Simulation summary

Compound; Space group; System; Method; Linear specific heat coefficient γ [mJ/(mol K²)]
intermetallic TiIr4Al5; P4/mmm, tetragonal; -; PBEsol+DMFT; 8.90
Ti3Fe3AsP2; P-62m, hexagonal; -; PBEsol+DMFT; 27.918
intermetallic Co4Pt3; I4/mmm, tetragonal; -; PBEsol+DMFT; 165.13
CaNd2Ni4Ga2; C2/m; -; PBEsol+DMFT; 15.831
scandium vanadium nitride (ScV2N2); Immm, orthorhombic; -; PBEsol+DMFT; 7.100
Cr3N; P6322; -; PBEsol+DMFT; 12.504
NbGeO4; Cmmm, orthorhombic; -; PBEsol+DMFT; 4.974
intermetallic CoPt2Cu2; R-3m, rhombohedral; (10-11) slab, film thickness 4.6 Å; PBEsol+DMFT; 117.75
CoTeBr; Pmmn; sheet, 1 layer; PBEsol+DMFT; 3.147
CoPd2Ni5; Immm; (001) surface, 15.0 Å film; PBEsol+DMFT; 194.40
intermetallic Bi2Rh; C2/m, monoclinic; -; PBEsol+DMFT; 3.540
lacunar spinel Ti4GaS8; -; -; PBEsol+DMFT; 39.21
intermetallic Ta5Nb; P-3m1, trigonal; -; PBEsol+DMFT; 19.062
Ta2Ru3VN6; P-6m2; on the lattice of Ta2Nb3VN6; PBEsol+DMFT; 27.18
intermetallic FeReAu2Ga4; P2/m, monoclinic; 2:2 superlattice; PBEsol+DMFT; 19.344
intermetallic Co2Pt; -; (110)-oriented film, thickness ≈ 7 Å, indexed as {100} in the underlying cubic cell, Ni substituted for the outermost Co; PBEsol+DMFT; 76.05